Computed values

- VCo4Ni2 in P1: r2SCAN formation enthalpy -0.02 eV per atom
- zirconium tin boride Zr<sub>5</sub>Sn<sub>3</sub>B in P6<sub>3</sub>/mcm, (11-20) surface: r2SCAN+rVV10 surface energy 1.80 J/m^2
- sodium bismuth telluride NaBiTe<sub>2</sub> in Fd-3m, (210) surface: r2SCAN+rVV10 surface energy 0.43 J/m^2
- rubidium potassium cerium bromide Rb<sub>2</sub>KCeBr<sub>6</sub> in P2<sub>1</sub>/c: r2SCAN+U centre of gravity of the occupied Ce 4f states with respect to the top of the valence band -0.19 eV, occupation n_4p per Br atom 5.6, centre of gravity of the occupied Br 4p states with respect to the top of the valence band -2.22 eV
- SiO2 in P6522: r2SCAN + SOC magnitude of the valence-band spin splitting 5 meV, conduction-band spin splitting 0.00 meV
- scandium indium oxide ScInO<sub>3</sub> in R-3: PBEsol, with HSE06's band energies hole transport relaxation time τ<sub>h</sub> 8 fs, μ<sub>p</sub> ∥ c (uniaxial crystal) 7 cm²/(V s), mobility of holes along the most favourable axis, computed using full matrix elements 7 cm²/(V s), absolute value of the Seebeck coefficient S at p = 10¹⁸ cm⁻³ (p-type, same model) 710 μV K⁻¹, valence-band DOS mass m*<sub>DOS</sub> based on HSE06 band energies 8.35 m_0, ab-plane electron mobility μ<sub>e</sub> for tetragonal, trigonal or hexagonal symmetry 160 cm²/(V s)
- N<sub>3</sub>PSi in Cc, at T = 600 K: r2SCAN upper cut-off frequency enclosing 50% of the integrated spectral thermal conductivity κ(ω) for 100 nm grains 171 cm^-1, upper cut-off frequency enclosing 90% of the integrated spectral thermal conductivity κ(ω) for 100 nm grains 373 cm^-1
- nickel aluminum chromium sulfide NiAlCr<sub>4</sub>S<sub>8</sub> in F-43m, (110) surface, S (out of CrS<sub>2</sub>) termination above CrS (out of CrS<sub>2</sub>), NiAlCr<sub>2</sub>S<sub>4</sub> and CrS<sub>2</sub>, from the bulk band edges: r2SCAN surface electron affinity (EA) 4.95 eV
- BaCaGa<sub>2</sub>O<sub>7</sub>Zn<sub>2</sub> in Pc: r2SCAN volume 13.7 A^3/atom
- tin iodide SnI<sub>2</sub> in R-3m: r2SCAN+rVV10 volume 41.1 A^3/atom
- zircon-type AsHoO<sub>4</sub>: r2SCAN+rVV10 (remark: 4f levels left out) calculated bandgap energy 4.82 eV
- Be<sub>2</sub>GeLa<sub>2</sub>O<sub>7</sub> in P-42<sub>1</sub>m: r2SCAN G 75.5 GPa, Young's modulus 194 GPa, Poisson ratio (ν) 0.29, calculated density 5.45 g/cc, incompressibility K 151 GPa, Ranganathan–Ostoja-Starzewski anisotropy index 0.04
- AsIrSb in P2<sub>1</sub>/c, antimony vacancy: r2SCAN with HSE06 band edges (remark: further charges may be stable) E(0/−1) - E<sub>VBM</sub> 0.64 eV, E<sub>CBM</sub> - E(0/−1) 0.64 eV, E(−1/−2) - E<sub>VBM</sub> 0.96 eV, E<sub>CBM</sub> - E(−1/−2) 0.31 eV
- ThCr2Si2-type Co<sub>2</sub>NdP<sub>2</sub>: r2SCAN lightness (L*) 72, a* 2, CIE b* 5, CIELAB chroma 6
- Fm-3m YN(100) on top of Fd-3m Y<sub>2</sub>Ti<sub>2</sub>O<sub>7</sub>(110), coincidence cell 2: r2SCAN+rVV10 work of interfacial separation 1.61 J/m^2, d<sub>min</sub> (film–substrate) 1.92 Å, interface dipole -0.503 eV
- intermetallic YHfGa<sub>6</sub> in P4/mmm: r2SCAN (remark: metallic, and in good metals electrons carry most of the heat) κ<sub>e</sub> (Wiedemann–Franz, 300 K) 46 W/m·K, ratio of bulk modulus to shear modulus 2.28, longitudinal elastic wave velocity (v<sub>l</sub>) 4.18 km s⁻¹, shear wave velocity 2.20 km s⁻¹, average speed of sound 2.46 km s⁻¹, Debye characteristic temperature 280 K, κ<sub>ph</sub>,min 0.70 W/m·K
- BrGeH<sub>3</sub> in Cmc2<sub>1</sub>: r2SCAN+D3(BJ) volume 17.3 A^3/atom
- intermetallic Hf<sub>3</sub>Bi<sub>2</sub> in R-3m: PBEsol lowest zone-centre optic mode frequency (negative when imaginary) 58.28 cm^-1
- strontium lanthanum titanium oxide SrLa<sub>3</sub>Ti<sub>4</sub>O<sub>12</sub> in P1: HSE06 calculated bandgap energy 1.57 eV
- iridium cobalt germanide IrCoGe<sub>2</sub> in Fm-3m, (110) surface, film 4.2 angstroms in thickness: r2SCAN average nearest-neighbor distance 2.553 Å, film thickness (nucleus to nucleus) 2.304 Å, shortest interatomic distance 2.550 Å
- intermetallic MgYZn<sub>2</sub>Al in I-4m2: HSE06 lowest zone-centre optic mode frequency (negative when imaginary) 104.3 cm^-1
- Zr2NiAs in P21/m: r2SCAN+rVV10 volume 17.5 A^3/atom
- tantalum vanadium nitride Ta<sub>2</sub>V<sub>3</sub>N<sub>5</sub> in P-6m2: PBEsol formation enthalpy -1.30 eV per atom
- Ge2ZnS2Te in P3m1: r2SCAN (remark: doubtful: it relaxed to a cell whose proportions differ from the given one's by over 8%) bulk modulus B<sub>0</sub> 20 GPa
- MgO<sub>12</sub>P<sub>4</sub>V in C2/c: HSE06 calculated minimum direct energy gap 3.89 eV
- monoclinic O<sub>7</sub>P<sub>2</sub>Si, at T = 600 K: r2SCAN a-axis phonon thermal conductivity κ<sub>ph</sub> 5.7 W/m·K, lattice contribution to the b-axis thermal conductivity 3.8 W/m·K, κ<sub>L</sub> along c 5.4 W/m·K
- lutetium copper arsenide LuCuAs<sub>2</sub> in P4/nmm, (100) surface, LuCuAs<sub>2</sub> termination above LuCuAs<sub>2</sub>: r2SCAN work function Φ 4.20 eV
- Hf5Ga2Bi in I4/mcm: r2SCAN magnitude of C<sub>Q</sub>(Bi) 62.9 MHz, highest NQR transition frequency for Bi 10.5 MHz
- hafnium zirconium selenide Hf<sub>2</sub>ZrSe<sub>6</sub> in C2/m: r2SCAN + SOC (remark: The undoped crystal's own electrons and holes change the coefficient by 10 μV/K or more up to 10¹⁸ per cm³ at 600 K and up to 10¹⁹ at 900 K, and the second set's often at heavier doping and lower temperature too. Those values hang on the gap, and on giving electrons and holes the same relaxation time. r2SCAN usually makes a gap too narrow. HSE06 gives these bands a gap of 0.77 eV) Seebeck coefficient S of the undoped material at room temperature along the principal axis of lowest conductivity -561 μV K⁻¹, Seebeck coefficient S of the undoped material at 600 K along the principal axis of lowest conductivity -174 μV K⁻¹, Seebeck coefficient S of the undoped material at 900 K along the principal axis of lowest conductivity -36 μV K⁻¹
- Ba<sub>2</sub>ClInO<sub>3</sub> in P4/nmm: r2SCAN (remark: without LO-TO splitting) ω<sub>max</sub>(Γ) 575 cm^-1
- intermetallic Ru<sub>2</sub>ZnSn in Fm-3m: r2SCAN average QTAIM charge of Ru -0.54 e, average QTAIM charge of Zn 0.43 e, average QTAIM charge of Sn 0.65 e
- intermetallic BaMgAl in I4/mmm: r2SCAN density of states at the Fermi level 0.59 per eV per atom